formula & space group & case & measured & functional & remark & result \\
\hline
Mg2Hg2Zn3S7 & Cm & - & - & DFT (PBEsol) & - & CBM effective mass 0.16 m0 \\
CuAl2-type Ta2Ni & I4/mcm & - & - & PBEsol + spin-orbit coupling & - & plasma energy ħω_p 3.7 eV; rms electron speed at E_F 0.27 ×10⁶ m/s; total DOS at the Fermi level (both spins) 1.08 per eV per atom; electron–phonon coupling constant λ 0.62; transport e-ph coupling strength (λ_tr) 0.64; energy below which phonons contribute 50% of the transport coupling constant λ_tr 14 meV \\
Hf2NiPtCu2Al2 & P-4m2 & - & - & DFT (r2SCAN) & - & formation energy from the elements -0.65 eV atom⁻¹ \\
OsTlO3 & R-3 & neutral thallium antisite on the osmium site, 40-atom supercell & - & BLYP & doubtful & total spin magnetic moment of the cell 0.010 Bohr magnetons; largest single-site spin moment (m_max) 0.002 Bohr magnetons \\
CsCl-type KCl & - & - & KCl (Fm-3m): refractive index 1.49 (at 1064 nm); KCl (NaCl type, Fm-3m): electronic permittivity 2.13 & hybrid DFT (HSE06) & - & high-frequency dielectric constant 2.51; refr. index 1.58; linear birefringence 0.000; reflectance in the transparent region below the gap 0.051; clamped-ion polarisability 4.15 Å³ per formula unit \\
Ba2Cd2As3 & C2/m & - & - & r2SCAN+rVV10 & - & vib. free energy (50 K) 20 meV atom⁻¹; vib. free energy (100 K) 13 meV atom⁻¹; vib. free energy (200 K) -15 meV atom⁻¹; vib. free energy (298 K) -54 meV atom⁻¹; vib. free energy (600 K) -219 meV atom⁻¹; vib. free energy (1000 K) -498 meV atom⁻¹ \\
CsCdBi & P4/nmm & - & - & hybrid DFT (HSE06) & - & average volume per atom 39.5 Å³ per atom \\
Zr7In3N2 & Cmmm & - & - & DFT (r2SCAN) & - & ρλ along the worst axis 38.6 ×10⁻¹⁶ Ω m² \\
Sc2CF2 & P-3m1 & carbon self-interstitial & - & r2SCAN+rVV10 with HSE06 band edges & - & charge-state transition level (+4/+3) referenced to the VBM 0.42 eV; charge-state transition level (+4/+3) under the CBM 1.44 eV; charge-state transition level (+3/+2) referenced to the VBM 0.64 eV; charge-state transition level (+3/+2) under the CBM 1.21 eV; charge-state transition level (+2/+1) referenced to the VBM 0.81 eV; charge-state transition level (+2/+1) under the CBM 1.05 eV \\
Ag2InAlSe4 & I-4 & - & - & hybrid DFT (HSE06) & - & calculated E_g 1.61 eV \\
BaNi2Ge2 & Pnma & single cobalt impurity atom & - & DFT (r2SCAN) & it replaces Ni; with a chemical potential of -0.37 eV for the replaced atom & heat of solution with respect to the pure elemental solute 0.23 eV \\
MgCdSi2P4 & I-4 & - & - & DFT (r2SCAN) & - & α_e 0.274; binding energy of the electron polaron 13 meV; effective mass of the electron polaron 0.41 m0; Fröhlich polaron coupling constant for holes 0.293; hole polaron stabilization energy 14 meV; polaron mass for holes 0.45 m0 \\
RbCrP2Se4S3 & C2 & - & - & r2SCAN+rVV10 shifted to the HSE06 gap & - & calculated blueshift of the absorption onset from the bandgap 0.05 eV; direct optical absorption onset E_onset at 10 μm⁻¹ 2.92 eV; direct contribution to the absorption coefficient at 589 nm 0.00 per μm; theoretical maximum power conversion efficiency of a 0.5 μm thick solar cell from direct absorption 9.5 % \\
chalcopyrite CdGeP2 & I-42d & phosphorus vacancy, at the defect's most favorable μ limit & - & r2SCAN with HSE06 band edges & - & formation energy in the -3 charge state with the Fermi level at the valence band maximum 5.97 eV \\
(010)-oriented orthorhombic BeSiN2 surface & - & - & - & r2SCAN+rVV10 & - & γ_surf 2.81 J m-2 \\
CaTi2O5 & P21 & put: donor, on: anion, density: saturated, kelvin: 300, level: hse06-edges & - & py-sc-fermi, on r2SCAN's energies with HSE06's band edges & - & log₁₀ of the 300 K free-electron density in electrons per cubic centimeter 21.2; E_C − E_F at 300 K -0.54 eV \\